1. ordered HfGeSe0.75S0.25 (I4mm, no. 107): LDA mixing energy relative to HfGeSe and HfGeS in the P4/nmm structure 9.535 meV atom⁻¹